Simulation summary

Formula  Symmetry  Method  Remark  Result
Ba3BiTe2O9  P-3m1  r2SCAN  -  formation energy relative to the convex hull 133 meV per atom; crystal binding energy relative to isolated atoms 4.53 eV per atom; total DOS at the Fermi energy 0.10 per eV per atom; unenhanced Sommerfeld coefficient γ 3.6 mJ/(mol K²); density 6.95 g/cm3; E_form (SOC) -1.925 eV per atom
La4Ag3Au2  P-3m1  r2SCAN  -  formation energy relative to the convex hull 69 meV per atom; crystal binding energy relative to isolated atoms 3.95 eV per atom; total DOS at the Fermi energy 0.71 per eV per atom; unenhanced Sommerfeld coefficient γ 15.12 mJ/(mol K²); density 9.09 g/cm3; E_form (SOC) -0.503 eV per atom
Ba2IrO6  Fm-3m  r2SCAN  -  formation energy relative to the convex hull 93 meV per atom; crystal binding energy relative to isolated atoms 4.88 eV per atom; total DOS at the Fermi energy 0.47 per eV per atom; unenhanced Sommerfeld coefficient γ 9.90 mJ/(mol K²); density 6.84 g/cm3; E_form (SOC) -1.757 eV per atom
Zr3Ru2Si4  C2/m  r2SCAN  -  formation energy relative to the convex hull 76 meV per atom; crystal binding energy relative to isolated atoms 6.25 eV per atom; total DOS at the Fermi energy 0.43 per eV per atom; unenhanced Sommerfeld coefficient γ 9.18 mJ/(mol K²); density 6.61 g/cm3
Sc2PtAg  P4/mmm  r2SCAN  -  formation energy relative to the convex hull 37 meV per atom; crystal binding energy relative to isolated atoms 4.95 eV per atom; total DOS at the Fermi energy 0.65 per eV per atom; unenhanced Sommerfeld coefficient γ 6.12 mJ/(mol K²); density 8.77 g/cm3; E_form (SOC) -0.789 eV per atom
sodium zirconium fluoride (NaZr₂F₈)  C2/m  r2SCAN  -  formation energy relative to the convex hull 48 meV per atom; crystal binding energy relative to isolated atoms 5.52 eV per atom; total DOS at the Fermi energy 0.29 per eV per atom; unenhanced Sommerfeld coefficient γ 7.6 mJ/(mol K²); density 4.55 g/cm3
terbium platinum germanide (TbPt₂Ge₂)  P4/nmm  r2SCAN  4f levels left out  formation energy relative to the convex hull 16 meV per atom; total DOS at the Fermi energy 0.50 per eV per atom; unenhanced Sommerfeld coefficient γ 5.85 mJ/(mol K²); density 12.52 g/cm3; E_form (SOC) -0.925 eV per atom
Ti2FeCoIr2Al2  P-4m2  r2SCAN  -  formation energy relative to the convex hull 0.0 meV per atom; crystal binding energy relative to isolated atoms 5.87 eV per atom; total DOS at the Fermi energy 0.15 per eV per atom; unenhanced Sommerfeld coefficient γ 2.72 mJ/(mol K²); density 10.13 g/cm3; E_form (SOC) -0.839 eV per atom
Cu₅Zn intermetallic  P6̄2m  r2SCAN  -  formation energy relative to the convex hull 3 meV per atom; crystal binding energy relative to isolated atoms 3.54 eV per atom; total DOS at the Fermi energy 0.27 per eV per atom; unenhanced Sommerfeld coefficient γ 3.84 mJ/(mol K²); density 9.03 g/cm3
Ba₃PdAg intermetallic  Cmcm  r2SCAN  -  formation energy relative to the convex hull 34 meV per atom; crystal binding energy relative to isolated atoms 2.96 eV per atom; total DOS at the Fermi energy 0.68 per eV per atom; unenhanced Sommerfeld coefficient γ 8.00 mJ/(mol K²); density 5.13 g/cm3
ruthenium zinc boride (Ru₂ZnB)  Cmcm  r2SCAN  -  formation energy relative to the convex hull 17 meV per atom; crystal binding energy relative to isolated atoms 5.28 eV per atom; total DOS at the Fermi energy 0.44 per eV per atom; unenhanced Sommerfeld coefficient γ 4.16 mJ/(mol K²); density 9.83 g/cm3
TiZn₆ intermetallic  R3̄m  r2SCAN  -  formation energy relative to the convex hull 26 meV per atom; crystal binding energy relative to isolated atoms 2.05 eV per atom; total DOS at the Fermi energy 0.48 per eV per atom; unenhanced Sommerfeld coefficient γ 7.84 mJ/(mol K²); density 6.90 g/cm3
Mg5NiAu6  Immm  r2SCAN  -  formation energy relative to the convex hull 39 meV per atom; crystal binding energy relative to isolated atoms 3.30 eV per atom; total DOS at the Fermi energy 0.34 per eV per atom; unenhanced Sommerfeld coefficient γ 9.7 mJ/(mol K²); density 11.25 g/cm3; E_form (SOC) -0.498 eV per atom
Sr₄AgAu₃ intermetallic  Pmm2  r2SCAN  -  formation energy relative to the convex hull 2 meV per atom; crystal binding energy relative to isolated atoms 3.23 eV per atom; total DOS at the Fermi energy 0.62 per eV per atom; unenhanced Sommerfeld coefficient γ 11.60 mJ/(mol K²); density 7.27 g/cm3; E_form (SOC) -0.688 eV per atom
La₈NS₃Se₄  R3̄m  r²SCAN+rVV10  -  formation energy relative to the convex hull 22 meV per atom; crystal binding energy relative to isolated atoms 5.91 eV per atom; total DOS at the Fermi energy 0.45 per eV per atom; unenhanced Sommerfeld coefficient γ 17.0 mJ/(mol K²); density 6.18 g/cm3
ScCu₃ intermetallic  Pm3̄n  r2SCAN  -  formation energy relative to the convex hull 32 meV per atom; crystal binding energy relative to isolated atoms 4.12 eV per atom; total DOS at the Fermi energy 0.05 per eV per atom; unenhanced Sommerfeld coefficient γ 0.44 mJ/(mol K²); density 7.07 g/cm3